MACE-MPA-0 (machine-learned potential) gives Zr2Nb2Ta4Si3Ge (space group No. 107) a unit-cell volume (24 atoms) of 423.2 Å³ and a volume per atom of 17.63 Å³.
GGA-PBEsol predicts that Ca2In (space group I4/mmm) has a conventional cell volume of 191.3 Å³ and a number of atoms in the cell of 6.
GGA-PBEsol predicts that MnP-type palladium monogermanide (space group No. 62) has a volume of the conventional unit cell of 126.6 Å³ and a number of atoms in the cell of 8.
r²SCAN gives GeSi11 (space group No. 156) a unit cell volume (12 atoms) of 244.2 Å³.
r²SCAN gives Na2ScZrS4 (space group P2/m) a volume of the unit cell (Z = 1) of 159.4 Å³ and a volume per atom of 19.93 Å³.
GGA-PBEsol predicts that TlNO2 (thallium(I) nitrite) (space group No. 152) has a unit cell volume of 192.0 Å³, a number of atoms in the cell of 12 and a volume per atom of 16.00 Å³.
r²SCAN predicts that Y2SiTe (space group No. 123) has a volume of the unit cell (Z = 1) of 109.0 Å³.
WC gives YRhH6 (space group R-3m) a volume of the conventional unit cell (hexagonal axes, Z = 3) of 189.3 Å³.
SevenNet-l3i5 (machine-learned potential) gives Zr2TaTiO8 (space group C222) a volume of the conventional unit cell (24 atoms) of 331.9 Å³.
r²SCAN predicts that PbHfSi2O7 (space group No. 5) has a unit cell volume of 284.5 Å³ and a number of formula units Z of 2.
PBE+U gives HoEuPd3Ga5 (space group No. 36) a conventional cell volume of 763.6 Å³ and a number of atoms in the cell of 40.
MACE-MPA-0 (machine-learned potential) predicts that Ba2PbNb2O8 (space group No. 166) has a volume of the conventional unit cell (hexagonal axes) of 700.7 Å³ and a number of atoms in the cell of 39.